DFT results

## silicon dioxide (SiO2) (I-42d)
r²SCAN results
cell volume (12 atoms): 179.3 Å³
volume per atom: 14.94 Å³

## Heusler HfPd2Al (Fm-3m)
PET-OMAD-S (machine-learned potential) results
cell volume: 256.4 Å³
number of formula units Z: 4

## Sc2At2Cl (C2/m)
r2SCAN+rVV10 results
cell volume (20 atoms): 656.6 Å³

## BiGaTeO6 (P312)
GGA-PBEsol results
cell volume: 115.8 Å³
number of formula units Z: 1
volume per atom: 12.87 Å³